Sc2ZrCu4Ge4 in Immm by r²SCAN → permittivity at 633 nm (ε1) 10, permittivity at 633 nm (ε2) 21
Ba4Bi2N in I4/mmm by r2SCAN+rVV10 → permittivity at 633 nm (ε1) 11, permittivity at 633 nm (ε2) 3.1
SrZn2Al in Pnma, orthorhombic by r²SCAN → permittivity at 633 nm (ε1) -1.9, permittivity at 633 nm (ε2) 22
MgAu6Ge in I4/mmm, tetragonal by r²SCAN → permittivity at 633 nm (ε1) -12, permittivity at 633 nm (ε2) 16
Ti5RhIr6 in Immm, orthorhombic by r²SCAN → permittivity at 633 nm (ε1) 15, permittivity at 633 nm (ε2) 31
Y4AgTe3 in Cmmm by r2SCAN+rVV10 → permittivity at 633 nm (ε1) 0.66, permittivity at 633 nm (ε2) 7.8
YZn2Al in Cmcm, orthorhombic by r²SCAN → permittivity at 633 nm (ε1) -2.0, permittivity at 633 nm (ε2) 10
Ag3GaAl3 in P63/m, hexagonal by r²SCAN → permittivity at 633 nm (ε1) -28, permittivity at 633 nm (ε2) 25
PtIn4Ga in I41/amd, tetragonal by r²SCAN → permittivity at 633 nm (ε1) -11, permittivity at 633 nm (ε2) 39
VMo in Cmmm, orthorhombic by r²SCAN → permittivity at 633 nm (ε1) -2.9, permittivity at 633 nm (ε2) 27
Nb4VNi4P4 in I4/m by r²SCAN → permittivity at 633 nm (ε1) 4.1, permittivity at 633 nm (ε2) 22
La4ZnSe2S in P2/m, monoclinic by r2SCAN+rVV10 → permittivity at 633 nm (ε1) -2.8, permittivity at 633 nm (ε2) 5.7